| compound | space group | system | method | remark | result |
|---|---|---|---|---|---|
| Ga<sub>3</sub>AlNP<sub>3</sub> | Pmm2 | - | r2SCAN+rVV10 | - | calculated E<sub>g</sub>^dir 0.967 eV |
| Fr<sub>2</sub>AgF<sub>8</sub> | I4/mmm | - | DFT (r2SCAN) | - | magnitude of the Ag spin magnetic moment with spin-orbit coupling 0.37 μB |
| Li6ZnO4 | P42/nmc | - | DFT (r2SCAN) | - | average on-site force constant of Li 94 N/m; average on-site force constant of Zn 186 N/m; average on-site force constant of O 167 N/m |
| Al2W3O12 | Pbcn | - | DFT (r2SCAN) | - | E<sub>coh</sub> with spin-orbit coupling 6.35 eV atom⁻¹ |
| LiTlGa<sub>2</sub>Cl<sub>8</sub> | R-3 | - | r2SCAN+SOC | - | energy separation of the spin-split valence bands 0.00 meV; VB spin-splitting coefficient α 0.00 eV Å; spin-splitting energy ΔE (CB) 0.00 meV; spin-splitting strength α in the conduction band 0.00 eV Å |
| BaGaB4O8(OH)·H2O | P-1 | - | r2SCAN shifted to the HSE06 gap | - | direct absorption onset at α = 1 μm⁻¹ 7.30 eV; calculated blueshift of the absorption onset from the bandgap 0.45 eV; direct absorption onset at α = 10 μm⁻¹ 8.26 eV; α<sub>direct</sub> at λ = 589 nm 0.00 per μm; ideal PCE at 0.5 μm absorber thickness (direct transitions only) 0.0 % |
| C6H2Cl2N2O | P212121 | - | r2SCAN+D3(BJ) | - | heat of formation 0.04 eV atom⁻¹ |
| TaNbCo<sub>4</sub> | P-6m2 | neutral Va<sub>Ta</sub> defect, 36-atom supercell, referenced to the pure elements | MACE-MPA-0 (machine-learned potential) | - | E<sub>form</sub> 2.66 eV |
| A-site-ordered perovskite HoCu3Fe4O12 | Im-3 | - | r2SCAN+U | 4f levels left out | energy above the convex hull 28 meV/atom; crystallographic density D<sub>x</sub> 6.43 g/cc; non-4f contribution to the total magnetic moment 0.00 μB per formula unit |
| Sr<sub>6</sub>Cu<sub>2</sub>AuBi<sub>3</sub> | Immm | - | r2SCAN+SOC | - | calculated E<sub>g</sub>^dir 0.378 eV |
| KPb<sub>2</sub>P<sub>5</sub>O<sub>15</sub> | Pc | - | DFT (r2SCAN) | - | 3p orbital population per P atom (occupied states) 1.1; centroid of the occupied P 3p PDOS (E<sub>VBM</sub> = 0) -5.92 eV; 2p orbital population per O atom (occupied states) 5.0; centroid of the occupied O 2p PDOS (E<sub>VBM</sub> = 0) -3.14 eV |
| SrBi<sub>2</sub>O<sub>4</sub> | C2/m | mobile holes (h⁺) | r2SCAN+SOC | - | thermopower at 600 K for a doping level of 1e+18 cm⁻³ 755 μV/K; thermopower at 600 K for a doping level of 1e+19 cm⁻³ 556 μV/K; thermopower at 600 K for a doping level of 1e+20 cm⁻³ 358 μV/K; thermopower at 600 K for a doping level of 1e+21 cm⁻³ 162 μV/K |